Calculated properties

Ba2Pd6InSb (R-3m); DFT (r2SCAN); V/N: 25 Å³/atom
Rh3Cu2Sb (P-3m1); DFT (r2SCAN); V/N: 14 Å³/atom